Calculated properties

compound & space group & case & functional & remark & result & measured \\
\hline
P-3m1 Sb2Te(0001) on I-42d AgAlTe2(101) & - & - & r²SCAN+rVV10 & - & shortest distance across the interface 2.77 Å; interface dipole -0.21 eV & - \\
RuAsSe & P2$_1$ & sulfur dopant on a selenium site (S$_{Se}$), site 2a at 0.16 0.37 0.57, in the growth that favours it most & r²SCAN with HSE06 band edges & - & defect formation energy of the 0 charge state for E$_F$ at the valence band edge 0.02 eV & - \\
zuktamrurite (FeP$_2$) & - & - & DFT-r2SCAN & - & energy separation between the two highest valence bands 0.00 eV & - \\
melt-quenched amorphous SiTaO$_x$N$_y$ (Si:Ta = 55:45, O:N = 82:18) & - & - & DFT-r2SCAN & a learned potential made the glass & calculated bandgap with tail states 2.791 eV & - \\
MgTiCo₂ & P4/mmm & - & DFT-r2SCAN & - & largest sphere-integrated spin magnetic moment 1.14 μB & - \\
AgCuZnSiTe$_3$Se & P1 & - & DFT-HSE06 & - & calculated bandgap energy 1.49 eV & - \\
Sc$_2$TiO$_5$ & Cmc2$_1$ & - & DFT-r2SCAN & - & volume per atom 12.5 Å³/atom & - \\
AgCrSnS4 & Imma & - & DFT-r2SCAN & - & ΔE$_{hull}$ 0.0 meV per atom; atomization energy per atom 3.73 eV per atom; crystallographic density D$_x$ 4.69 g cm⁻³; E$_{form}$ (SOC) -0.667 eV per atom & AgCrSnS4 (spinel, Fd-3m): density 4.752 g/cm³ (X-ray density) \\
SrRhIrGe$_2$ & P4/nmm & - & DFT-r2SCAN & - & ε$_2$ at 0.5 eV excluding the intraband (Drude) term 69; ε$_2$ at 0.75 eV excluding the intraband (Drude) term 55; ε$_2$ at 1 eV excluding the intraband (Drude) term 35; ε$_2$ at 1.25 eV excluding the intraband (Drude) term 34; ε$_2$ at 1.5 eV excluding the intraband (Drude) term 30; ε$_2$ at 2 eV excluding the intraband (Drude) term 14 & - \\
FeHgO(100) surface & C2/m & 4.3 Å film & PBEsol+DMFT & - & largest lasting magnetic moment of any d shell in the paramagnetic regime 3.531 μB; largest instantaneous d-shell magnetic moment 3.634 μB & - \\
TaNb2W3 & P4/mmm & - & DFT-r2SCAN & - & ε$_2$ at 0.5 eV excluding the intraband (Drude) term 33; ε$_2$ at 0.75 eV excluding the intraband (Drude) term 25; ε$_2$ at 1 eV excluding the intraband (Drude) term 24; ε$_2$ at 1.25 eV excluding the intraband (Drude) term 22; ε$_2$ at 1.5 eV excluding the intraband (Drude) term 24; ε$_2$ at 2 eV excluding the intraband (Drude) term 16 & - \\
YNiZn$_2$ & Cmcm & - & DFT-r2SCAN & - & ρλ along the worst axis 21.7 ×10⁻¹⁶ Ω m² & - \\
Ti7Ru5Os4Sb4 & R3m & - & DFT-r2SCAN & - & volume per atom 16.2 Å³/atom & - \\
Rh$_4$Sn$_3$Ge & Pm & - & DFT-r2SCAN & - & ρλ along the worst axis 40.7 ×10⁻¹⁶ Ω m² & - \\
Fe$_2$PtI$_8$ & C2/m & - & r²SCAN+U+rVV10 & - & minimum Fe–I interatomic distance 2.49 Å; minimum Pt–I interatomic distance 2.63 Å & - \\
Ni$_5$O$_4$(AsO$_4$)$_2$ & C2 & neutral vacancy on the arsenic sublattice (V$_{As}$), As-rich & r²SCAN+U & - & total moment difference (final − initial) -1 μB & - \\